Simulation summary

formula; space group; system; functional; remark; result
L10 NiPt; P4/mmm; isolated Ag impurity; r²SCAN; it replaces Ni; "solution energy at the solubility limit 0.66 eV; ΔV 6.9 Å³ per solute atom"
orthorhombic Ru7IrO16; Immm; isolated Bi impurity; r²SCAN; it replaces Ir; "solution energy at the solubility limit 1.32 eV; ΔV 11.5 Å³ per solute atom"
CrSi2-type TaGe2; -; isolated Zn impurity; r²SCAN; it replaces Ge; "solution energy at the solubility limit -0.08 eV; ΔV -0.7 Å³ per solute atom"
tetragonal Ir3Si; I4/mcm; isolated Ga impurity; r²SCAN; it replaces Si; "solution energy at the solubility limit 0.26 eV; ΔV 2.3 Å³ per solute atom"
perovskite SrIrO3; Pnma; isolated Al impurity; r²SCAN; it replaces Ir; "solution energy at the solubility limit -0.16 eV; ΔV -8.2 Å³ per solute atom"
rock salt HfN; Fm-3m; dilute Sc replacing Hf; r²SCAN; -; "solution energy at the solubility limit 0.03 eV; ΔV -0.6 Å³ per solute atom"
ε-Ag3Sn; Pmmn; isolated Si impurity; r²SCAN; it replaces Sn; "solution energy at the solubility limit 0.89 eV; ΔV -8.1 Å³ per solute atom"
rock salt TiC; -; isolated Zn impurity; r²SCAN; it replaces C; "solution energy at the solubility limit 2.64 eV; ΔV 10.9 Å³ per solute atom; maximum binding energy between the solute and a neighbouring vacancy -0.12 eV"
orthorhombic NbPd2; Immm; isolated Ir impurity; r²SCAN; it replaces Pd; "solution energy at the solubility limit 0.26 eV; ΔV -0.2 Å³ per solute atom"
orthorhombic Ru3IrO8; Immm; dilute N replacing O; r²SCAN; -; "solution energy at the solubility limit 0.97 eV; ΔV 0.2 Å³ per solute atom"
tetragonal WGe2; I4/mmm; isolated P impurity; r²SCAN; it replaces Ge; "solution energy at the solubility limit 0.67 eV; ΔV -2.1 Å³ per solute atom"
hexagonal Ta3GaC2; P63/mmc; isolated Si impurity; r²SCAN; it replaces Ga; "solution energy at the solubility limit 0.55 eV; ΔV -2.2 Å³ per solute atom"
rock salt VN; Fm-3m; isolated Co impurity; r²SCAN; it replaces V; "solution energy at the solubility limit 1.51 eV; ΔV -1.0 Å³ per solute atom; magnetic moment m of the solute 2.0 μ_B"
tetragonal SrMnBi2; I4/mmm; isolated Si impurity; r²SCAN+rVV10; it replaces Bi; "solution energy at the solubility limit 1.30 eV; ΔV -13.0 Å³ per solute atom"
hexagonal La2Zn6Ge3; P-62m; isolated In impurity; r²SCAN; it replaces Ge; "solution energy at the solubility limit 0.47 eV; ΔV 10.4 Å³ per solute atom"
cubic V3Ni; Pm-3n; isolated Al impurity; r²SCAN; it replaces Ni; "solution energy at the solubility limit 0.38 eV; ΔV 3.5 Å³ per solute atom"
tetragonal TaMoN; P4/nmm; dilute O replacing N; r²SCAN; -; "solution energy at the solubility limit 1.10 eV; ΔV 0.8 Å³ per solute atom"
Sr2Cr3As2O2; I4/mmm; dilute Pd solute; r²SCAN; it replaces Cr; "solution energy at the solubility limit 0.18 eV; ΔV -0.3 Å³ per solute atom"
D03 Cu3Al; -; isolated Sc impurity; r²SCAN; it replaces Al; "solution energy at the solubility limit 1.01 eV; ΔV 7.1 Å³ per solute atom"
kagome FeSn; P6/mmm; dilute Ga solute; r²SCAN; it replaces Sn; "solution energy at the solubility limit 0.24 eV; ΔV -7.7 Å³ per solute atom"
Sc3S4; C2/m; dilute Al solute; r²SCAN; it replaces Sc; "solution energy at the solubility limit 0.62 eV; ΔV -4.2 Å³ per solute atom"